Computed values

| crystal | symmetry | functional | result |
|---|---|---|---|
| CuPt-ordered InAs0.5Sb0.5 | No. 160 | DFT-PBEsol | unit cell volume (hexagonal axes) 376.9 Å³; number of atoms in the cell 12 |
| LaCu | Pm-3m | DFT (LDA) | unit cell volume (Z = 1) 44.38 Å³ |
| Co8RuS8 | Fm-3m | DFT (r2SCAN) | volume of the unit cell (Z = 4) 948.6 Å³ |
| rocksalt HfN | No. 225 | DFT-PBE | volume of the conventional unit cell (8 atoms) 93.20 Å³ |
| HfCs2I6 | No. 225 | hybrid DFT (HSE06) | cell volume (36 atoms) 1687 Å³ |
| Al2MgO4 | No. 74 | DFT-PBEsol | volume of the conventional unit cell 261.5 Å³; number of atoms in the cell 28; volume per atom 9.338 Å³ |
| ordered Sc0.5Ga0.5N | No. 12 | PET-MAD-S 1.6 (machine-learned potential) | unit cell volume 166.8 Å³; number of atoms in the cell 16 |
| alpha-ZrSi | - | DFT (r2SCAN) | cell volume V (Z = 4) 141.3 Å³ |
| Ga3AlP2As2 | Fmm2 | DFT (r2SCAN) | unit-cell volume 687.9 Å³; number of formula units Z 4 |
| FeRb2Te2 | No. 72 | DFT (r2SCAN) | conventional cell volume (Z = 4) 770.8 Å³ |
| sphalerite ZnTe | - | PBEsol+D3 | volume of the conventional unit cell 216.1 Å³; number of formula units Z 4 |
| RhMo | No. 166 | PET-OMAD-S (machine-learned potential) | cell volume (hexagonal axes) 85.88 Å³; number of formula units Z 3; volume per atom 14.31 Å³ |
| AlW | No. 227 | r²SCAN+D3(BJ)-ATM | cell volume 238.7 Å³; number of atoms in the cell 16 |
| TaCuBiNaO6 | No. 146 | hybrid DFT (HSE06) | unit cell volume (hexagonal axes) 359.1 Å³; number of atoms in the cell 30; volume per atom 11.97 Å³ |
| ordered HgS0.8Te0.2 | No. 119 | Stillinger-Weber (force field) | cell volume (20 atoms) 532.0 Å³; volume per atom 26.60 Å³ |
| AgMg | No. 221 | EAM (force field) | volume of the conventional unit cell (2 atoms) 39.34 Å³; volume per atom 19.67 Å³ |
| CoNi3TaGe | P3m1 | DFT-PBEsol | unit cell volume 71.76 Å³; number of formula units Z 1; volume per atom 11.96 Å³ |
| K2Mg(SO4)2·2H2O | No. 2 | DFT (r2SCAN) | unit cell volume 216.6 Å³; number of atoms in the cell 19; volume per atom 11.40 Å³ |
| Co2Tb3Ge7 | No. 65 | DFT (r2SCAN) | unit cell volume (Z = 2) 435.1 Å³ |
| AlPtGe | No. 216 | r²SCAN+SOC | conventional cell volume (12 atoms) 207.2 Å³; volume per atom 17.27 Å³ |
| In(NO3)(OH)F | C2/m | HSE06+D3 | cell volume V (32 atoms) 437.4 Å³; volume per atom 13.67 Å³ |
| ZnHgCdMg2S5 | No. 8 | BLYP+D3(BJ) | unit cell volume 456.1 Å³; number of formula units Z 2; volume per atom 22.80 Å³ |
| NbN | No. 189 | DFT-PBEsol | unit cell volume (6 atoms) 67.50 Å³ |
| PdHfSb | No. 189 | TM | unit-cell volume 170.7 Å³; number of atoms in the cell 9 |